{"formula": "Ca2Pt3AuSi4", "sg": "P-4m2", "xc": "r2SCAN", "R at λ = 450 nm [%]": 45, "R at λ = 550 nm [%]": 58, "R at λ = 633 nm [%]": 65, "R at λ = 650 nm [%]": 67}
{"formula": "ordered Mg0.5Zn0.5ZrRh2", "sg": "R-3m", "xc": "r2SCAN", "R at λ = 450 nm [%]": 47, "R at λ = 550 nm [%]": 41, "R at λ = 633 nm [%]": 47, "R at λ = 650 nm [%]": 52}
{"formula": "SrLaIn", "sg": "Pnma", "xc": "r2SCAN", "R at λ = 450 nm [%]": 50, "R at λ = 550 nm [%]": 55, "R at λ = 633 nm [%]": 57, "R at λ = 650 nm [%]": 57}
{"formula": "Pd2Zn5", "sg": "P4/mbm", "xc": "r2SCAN", "R at λ = 450 nm [%]": 50, "R at λ = 550 nm [%]": 54, "R at λ = 633 nm [%]": 68, "R at λ = 650 nm [%]": 70}
{"formula": "Sc2ZnAl3", "sg": "Pmm2", "xc": "r2SCAN", "R at λ = 450 nm [%]": 45, "R at λ = 550 nm [%]": 50, "R at λ = 633 nm [%]": 53, "R at λ = 650 nm [%]": 54}
{"formula": "VMn5Ga2", "sg": "I4/mmm", "xc": "r2SCAN", "R at λ = 450 nm [%]": 46, "R at λ = 550 nm [%]": 52, "R at λ = 633 nm [%]": 56, "R at λ = 650 nm [%]": 56}
{"formula": "Y2RhAl3", "sg": "R-3m", "xc": "r2SCAN", "R at λ = 450 nm [%]": 48, "R at λ = 550 nm [%]": 52, "R at λ = 633 nm [%]": 62, "R at λ = 650 nm [%]": 63}
{"formula": "SrY4Ag5", "sg": "P4/mmm", "xc": "r2SCAN", "R at λ = 450 nm [%]": 36, "R at λ = 550 nm [%]": 35, "R at λ = 633 nm [%]": 52, "R at λ = 650 nm [%]": 55}
{"formula": "Y6As3PSe2", "sg": "C2/m", "xc": "r2SCAN", "R at λ = 450 nm [%]": 32, "R at λ = 550 nm [%]": 26, "R at λ = 633 nm [%]": 24, "R at λ = 650 nm [%]": 23}
{"formula": "Ba3LaZn4", "sg": "P4/mmm", "xc": "r2SCAN", "R at λ = 450 nm [%]": 58, "R at λ = 550 nm [%]": 62, "R at λ = 633 nm [%]": 59, "R at λ = 650 nm [%]": 58}